{"formula": "AuSn₂", "sg": "I4/mmm, #139", "xc": "DFT (PBEsol)", "unit cell volume [Å³]": 137.5, "number of formula units Z": 2}
{"formula": "La3Ta2N6", "sg": "I4/mmm", "xc": "DFT (PBE)", "unit cell volume (22 atoms) [Å³]": 337.3, "volume per atom [Å³]": 15.33}
{"formula": "HfZrGe₂O₈", "sg": "I4̄, #82", "xc": "DFT (PBE)", "conventional cell volume [Å³]": 256.9, "number of atoms in the cell": 24}
{"formula": "Al₃P₂As", "sg": "P3m1, #156", "xc": "SevenNet-l3i5 (machine-learned potential)", "volume of the conventional unit cell [Å³]": 129.6, "number of atoms in the cell": 6}
{"formula": "AgCO3", "sg": "Cmcm", "xc": "r2SCAN meta-GGA", "volume of the conventional unit cell (Z = 4) [Å³]": 238.6}
{"formula": "Fe₂GeSi", "sg": "P6̄m2, #187", "xc": "DFT (PBEsol)", "conventional cell volume [Å³]": 157.8, "number of formula units Z": 3}
{"formula": "MoZn₂", "sg": "Cmcm, #63", "xc": "N12", "volume of the conventional unit cell (Z = 4) [Å³]": 174.3}
{"formula": "Ag5Cu3", "sg": "C2/m", "xc": "MEAM (force field)", "conventional cell volume (16 atoms) [Å³]": 237.2, "volume per atom [Å³]": 14.82}
{"formula": "BeTlBr₃", "sg": "C2/m, #12", "xc": "DFT (PBEsol)", "cell volume V [Å³]": 567.3, "number of atoms in the cell": 20}
{"formula": "indium monotelluride", "sg": "R3m, #160", "xc": "PBE+D3(BJ)", "unit cell volume (hexagonal axes, Z = 6) [Å³]": 417.0}
{"formula": "TiNb3S8", "sg": "R3m", "xc": "HSE06+D3(BJ)", "unit cell volume (hexagonal axes) [Å³]": 656.7, "number of formula units Z": 3, "volume per atom [Å³]": 18.24}
{"formula": "SnPbS₂", "sg": "P4/mmm, #123", "xc": "r2SCAN meta-GGA", "unit-cell volume (Z = 1) [Å³]": 102.7}
{"formula": "BaAuZn2Sn", "sg": "I4mm", "xc": "HSE06 hybrid DFT", "volume of the unit cell (10 atoms) [Å³]": 245.3}
{"formula": "BaN6", "sg": "P21/m", "xc": "SCAN+rVV10", "conventional cell volume (14 atoms) [Å³]": 221.2, "volume per atom [Å³]": 15.80}
{"formula": "B2 WMo", "sg": "Pm-3m", "xc": "r2SCAN meta-GGA", "unit cell volume [Å³]": 31.52, "number of atoms in the cell": 2}
{"formula": "TaIrZn₂", "sg": "I4̄m2, #119", "xc": "r2SCAN meta-GGA", "unit-cell volume [Å³]": 118.1, "number of atoms in the cell": 8}
{"formula": "VRuIr", "sg": "Cmcm, #63", "xc": "r2SCAN meta-GGA", "volume of the unit cell [Å³]": 163.2, "number of atoms in the cell": 12}
{"formula": "Sc₆AlGaN₈", "sg": "C2, #5", "xc": "DFT (PBEsol)", "volume of the conventional unit cell (32 atoms) [Å³]": 341.3}
{"formula": "B₄CN₂", "sg": "P4₂/mmc, #131", "xc": "DFT (PBEsol)", "unit cell volume (14 atoms) [Å³]": 93.38}
{"formula": "Cs₆ZnSnS₆", "sg": "Cm, #8", "xc": "PET-OMat-S+D3(BJ) (machine-learned potential)", "unit cell volume (28 atoms) [Å³]": 1010}
{"formula": "Li2SbBiO6", "sg": "R3", "xc": "MACE-MPA-0 (machine-learned potential)", "volume of the conventional unit cell (hexagonal axes) [Å³]": 370.6, "number of atoms in the cell": 30}
{"formula": "NaCdSbS₃", "sg": "C2/c, #15", "xc": "SOGGA", "cell volume (48 atoms) [Å³]": 1050, "volume per atom [Å³]": 21.86}
{"formula": "Zn₂Cd₂SSe₂Te", "sg": "Amm2, #38", "xc": "PET-OMat-S+D3(BJ) (machine-learned potential)", "cell volume V (16 atoms) [Å³]": 417.2, "volume per atom [Å³]": 26.08}
{"formula": "PbZn3TeSe3", "sg": "Pm", "xc": "r2SCAN50", "unit-cell volume [Å³]": 213.8, "number of formula units Z": 1, "volume per atom [Å³]": 26.72}